First-principles data

[r²SCAN + spin-orbit coupling] Ni6PdPt2 [P42/mnm]: orbital magnetic moment of platinum with spins along c = 0.105 Bohr magnetons, Pt orbital moment for magnetization along the a axis = 0.100 Bohr magnetons
[r²SCAN + spin-orbit coupling] CoPt3 [R-3m]: orbital magnetic moment of cobalt with spins along c = 0.099 Bohr magnetons
[r²SCAN + spin-orbit coupling] CoNi3 [P63/mmc]: orbital magnetic moment of cobalt with spins along c = 0.078 Bohr magnetons, orbital magnetic moment of nickel with spins along c = 0.049 Bohr magnetons, Co orbital moment for magnetization along the a axis = 0.079 Bohr magnetons, Ni orbital moment for magnetization along the a axis = 0.046 Bohr magnetons
[r²SCAN + spin-orbit coupling] WFe2B4 [Immm]: Fe orbital moment for magnetization along the a axis = 0.031 Bohr magnetons
[r²SCAN + spin-orbit coupling] NiRuRh4 [Pmmm]: μ_orb of Ni (spins ∥ b) = 0.060 Bohr magnetons, orbital magnetic moment of nickel with spins along c = 0.054 Bohr magnetons
[r²SCAN + spin-orbit coupling] Co2PdPtSi2 [P4mm]: orbital magnetic moment of cobalt with spins along c = 0.012 Bohr magnetons, orbital magnetic moment of palladium with spins along c = -0.001 Bohr magnetons, Co orbital moment for magnetization along the a axis = 0.024 Bohr magnetons, Pd orbital moment for magnetization along the a axis = 0.002 Bohr magnetons
[r²SCAN + spin-orbit coupling] CoRuZnGa [I-4m2]: orbital magnetic moment of cobalt with spins along c = 0.063 Bohr magnetons, orbital magnetic moment of ruthenium with spins along c = 0.000 Bohr magnetons, Co orbital moment for magnetization along the a axis = 0.067 Bohr magnetons, Ru orbital moment for magnetization along the a axis = -0.010 Bohr magnetons
[r²SCAN + spin-orbit coupling] V12Fe3Ni [Pmmm]: orbital magnetic moment of nickel with spins along c = 0.000 Bohr magnetons, μ_orb of Ni (spins ∥ b) = 0.002 Bohr magnetons
[r²SCAN + spin-orbit coupling] Fe2Pt9Cu [P4/mmm]: orbital magnetic moment of copper with spins along c = 0.013 Bohr magnetons
[r²SCAN + spin-orbit coupling] TiMn2Fe [F-43m]: Fe orbital moment for magnetization along the a axis = 0.017 Bohr magnetons
[r²SCAN + spin-orbit coupling] Ta6FeRu [I4/mmm]: orbital magnetic moment of iron with spins along c = 0.063 Bohr magnetons, Fe orbital moment for magnetization along the a axis = 0.072 Bohr magnetons
[r²SCAN + spin-orbit coupling] AgVS2 [P-6m2]: V orbital moment for magnetization along the a axis = -0.011 Bohr magnetons, orbital moment μL of V with magnetisation parallel to [120] = -0.007 Bohr magnetons
[r²SCAN + spin-orbit coupling] Heusler Co2MnSb: Co orbital moment for magnetization along the a axis = 0.038 Bohr magnetons, Mn orbital moment for magnetization along the a axis = 0.015 Bohr magnetons
[r²SCAN + spin-orbit coupling] InCrTeO6 [P-31c]: orbital magnetic moment of chromium with spins along [−0.03 0 1] = -0.027 Bohr magnetons, orbital magnetic moment of chromium with spins along [1 0 0.01] = -0.025 Bohr magnetons
[r²SCAN + spin-orbit coupling] CsMn(CO3)2 [P-1]: orbital magnetic moment of manganese with spins along [0.79 1 0.42] = -0.025 Bohr magnetons
[r²SCAN + spin-orbit coupling] CrFeCo2 [P4/mmm]: orbital magnetic moment of chromium with spins along c = -0.007 Bohr magnetons, orbital magnetic moment of cobalt with spins along c = 0.066 Bohr magnetons, Cr orbital moment for magnetization along the a axis = -0.004 Bohr magnetons, Co orbital moment for magnetization along the a axis = 0.058 Bohr magnetons
[r²SCAN + spin-orbit coupling] Ti3Fe8Pt [P3m1]: orbital magnetic moment of platinum with spins along c = 0.110 Bohr magnetons, Pt orbital moment for magnetization along the a axis = 0.123 Bohr magnetons
[r²SCAN + spin-orbit coupling] Co4Ni2Pd3 [C2/m]: μ_orb of Ni (spins ∥ b) = 0.055 Bohr magnetons
[r²SCAN + spin-orbit coupling] Ti3Mn2Rh [P4/mmm]: orbital magnetic moment of rhodium with spins along c = 0.005 Bohr magnetons, Rh orbital moment for magnetization along the a axis = 0.006 Bohr magnetons
[r²SCAN + spin-orbit coupling] Ni2PtIn [P4/mmm]: orbital magnetic moment of platinum with spins along c = 0.019 Bohr magnetons, Pt orbital moment for magnetization along the a axis = 0.041 Bohr magnetons
[r²SCAN + spin-orbit coupling] FeCoAl2 [Pmma]: μ_orb of Fe (spins ∥ b) = 0.054 Bohr magnetons
[r²SCAN + spin-orbit coupling] CoRh3Ga2 [P4/mmm]: orbital magnetic moment of cobalt with spins along c = 0.106 Bohr magnetons, Co orbital moment for magnetization along the a axis = 0.191 Bohr magnetons
[r²SCAN + spin-orbit coupling] LaMnNi3Al [P-6m2]: orbital magnetic moment of nickel with spins along c = 0.020 Bohr magnetons, Ni orbital moment for magnetization along the a axis = 0.017 Bohr magnetons
[r²SCAN + spin-orbit coupling] Co2FeSi [P4/mmm]: orbital magnetic moment of silicon with spins along c = -0.002 Bohr magnetons, Si orbital moment for magnetization along the a axis = -0.002 Bohr magnetons